Q: What does SevenNet-l3i5 (machine-learned potential) give for InGa5As6 [P31m, trigonal]?
A: The unit cell volume (12 atoms) is 296.9 Å³ and the volume per atom is 24.74 Å³.

Q: What does DFT-r2SCAN give for CsNb6S8 [P-3, trigonal]?
A: The unit cell volume is 283.5 Å³ and the number of atoms in the cell is 15.

Task: estimate the DFT-PBEsol result for CdZn4S4Se [I-4m2].
Answer: unit cell volume 416.8 Å³ and number of formula units Z 2

Task: estimate the PET-OMat-S (machine-learned potential) result for Al3BN2Sb2 [Cm, monoclinic].
Answer: unit cell volume (16 atoms) 260.9 Å³

Task: estimate the PET-OMAD-S (machine-learned potential) result for CuSbN2 [I-42d, tetragonal].
Answer: unit cell volume (Z = 4) 210.2 Å³

Q: What does DFT-r2SCAN give for Ba5In5O12 [P-1, triclinic]?
A: The unit cell volume (Z = 1) is 373.8 Å³ and the volume per atom is 16.99 Å³.

Q: What does DFT-r2SCAN give for Ti6BiN [R-3m, rhombohedral]?
A: The unit cell volume (hexagonal axes, Z = 3) is 393.8 Å³.

Q: What does PET-MAD-S 1.6+D3(BJ) (machine-learned potential) give for arsenious sulfide [C2/m, monoclinic] (remark: doubtful: it relaxed to a cell whose proportions differ from the given one's by over 8%)?
A: The unit cell volume is 448.5 Å³ and the number of formula units Z is 4.

Task: estimate the PET-MAD-S 1.6 (machine-learned potential) result for In3AlP2As2 [R3m, rhombohedral].
Answer: unit cell volume (hexagonal axes) 615.6 Å³ and number of formula units Z 3

Task: estimate the DFT-r2SCAN result for L12 NiPt3 [Pm-3m].
Answer: unit cell volume 57.20 Å³, number of atoms in the cell 4 and volume per atom 14.30 Å³

Q: What does r2SCAN+rVV10 give for C3H5F5O2S [P21/c, monoclinic]?
A: The unit cell volume is 601.0 Å³ and the number of atoms in the cell is 64.

Q: What does SevenNet-l3i5 (machine-learned potential) give for MoCo2Al [Fm-3m, cubic]?
A: The unit cell volume is 203.6 Å³ and the number of atoms in the cell is 16.